| Formula | Space group | Functional | 4d orbital population per Y atom (occupied states) | Occupied Y 4d band center relative to the Fermi level [eV] | 4d orbital population per Rh atom (occupied states) | Occupied Rh 4d band center relative to the Fermi level [eV] |
|---|---|---|---|---|---|---|
| SrYRh4 | F-43m, No. 216 | r2SCAN meta-GGA | 2.0 | -2.24 | 8.4 | -2.21 |